DFT results

- cubic FeMoVTa (#216): DFT (r2SCAN) energy above hull 131 meV/atom, cohesive energy 5.77 eV/atom, states at Fermi level 0.57 per eV per atom, unenhanced Sommerfeld coefficient 5.36 mJ/(mol K²), density 10.9 g/cm³, formation energy with spin-orbit coupling -0.039 eV/atom